Simulation summary

## AgAlSnS4 (space group #74)
DFT (r2SCAN) results
mean Bader basin volume (Ag): 21.7 Å³
mean Bader basin volume (Al): 4.9 Å³
mean Bader basin volume (Sn): 14.9 Å³
mean Bader basin volume (S): 25.7 Å³

## Ac3PtO6 (space group #10)
DFT (r2SCAN) results
mean Bader basin volume (Pt): 19.9 Å³
mean Bader basin volume (Ac): 21.3 Å³
mean Bader basin volume (O): 14.1 Å³

## Cu4Au2Al (space group #65)
DFT (r2SCAN) results
mean Bader basin volume (Cu): 12.5 Å³
mean Bader basin volume (Au): 21.2 Å³
mean Bader basin volume (Al): 6.7 Å³

## InF3 (space group #204)
DFT (r2SCAN) results
mean Bader basin volume (In): 11.1 Å³
mean Bader basin volume (F): 16.4 Å³

## La3PtSb (space group Pnma)
r²SCAN+rVV10 results
mean Bader basin volume (La): 26.3 Å³
mean Bader basin volume (Pt): 36.5 Å³
mean Bader basin volume (Sb): 41.6 Å³

## Ca6MnN5 (space group P63/mcm)
DFT (r2SCAN) results
mean Bader basin volume (Ca): 13.7 Å³
mean Bader basin volume (Mn): 19.1 Å³
mean Bader basin volume (N): 20.5 Å³

## KAs (space group #19)
r²SCAN+rVV10 results
mean Bader basin volume (K): 23.0 Å³
mean Bader basin volume (As): 37.9 Å³

## RbAg3SeS (space group #12)
DFT (r2SCAN) results
mean Bader basin volume (Rb): 28.2 Å³
mean Bader basin volume (Ag): 19.4 Å³
mean Bader basin volume (Se): 31.6 Å³
mean Bader basin volume (S): 26.5 Å³

## BaBiSbO6 (space group #163)
DFT (r2SCAN) results
mean Bader basin volume (Ba): 26.4 Å³
mean Bader basin volume (Bi): 12.9 Å³
mean Bader basin volume (Sb): 9.2 Å³
mean Bader basin volume (O): 16.8 Å³

## PbYbBr4 (space group #10)
r²SCAN+rVV10 results
mean Bader basin volume (Pb): 25.5 Å³
mean Bader basin volume (Yb): 17.0 Å³
mean Bader basin volume (Br): 39.0 Å³

## Ba2MgSbO6 (space group #166)
DFT (r2SCAN) results
mean Bader basin volume (Ba): 22.9 Å³
mean Bader basin volume (Mg): 4.5 Å³
mean Bader basin volume (Sb): 8.7 Å³
mean Bader basin volume (O): 14.2 Å³

## Ca3Fe4Si4 (space group #217)
DFT (r2SCAN) results
mean Bader basin volume (Ca): 13.9 Å³
mean Bader basin volume (Fe): 14.3 Å³
mean Bader basin volume (Si): 24.5 Å³